Simulation summary

PBEsol run on PtNi4Al5 in P4/m finished: unit cell volume = 122.6 Å³, number of atoms in the cell = 10, volume per atom = 12.26 Å³
LDA run on BaCaF2Cl2 in P4mm finished: unit cell volume (6 atoms) = 112.3 Å³
PBEsol run on ZrTiNi2Si2 in Amm2 finished: unit-cell volume = 172.5 Å³, number of formula units Z = 2, volume per atom = 14.37 Å³
PBEsol run on Cu2I3 in Cc finished: unit-cell volume (20 atoms) = 580.5 Å³
r2SCAN run on HfTa2Se4 in C2/m finished: volume of the conventional unit cell (Z = 2) = 289.6 Å³
r2SCAN run on CaI2 (calcium iodide) in Pnnm finished: conventional cell volume = 250.5 Å³, number of formula units Z = 2, volume per atom = 41.76 Å³
PBEsol run on ZrSi3Ge4 in Pmm2 finished: volume of the conventional unit cell = 184.1 Å³, number of atoms in the cell = 8
optB88-vdW run on Sr3AsP in P3m1 (remark: doubtful: it relaxed to a cell whose proportions differ from the given one's by over 8%) finished: unit cell volume (Z = 1) = 164.2 Å³
r2SCAN run on CaHg2 in P6/mmm finished: unit cell volume = 75.57 Å³, number of atoms in the cell = 3, volume per atom = 25.19 Å³
MACE-MPA-0 (machine-learned potential) run on Mn3Fe2Co2 in R3m finished: unit-cell volume (hexagonal axes) = 226.0 Å³, number of formula units Z = 3
r2SCAN+rVV10 run on HgNp2Br8 in C2/m finished: unit cell volume = 755.0 Å³, number of atoms in the cell = 22
r2SCAN+D3(BJ) run on PGaO2S in P4mm finished: cell volume (5 atoms) = 67.07 Å³, volume per atom = 13.41 Å³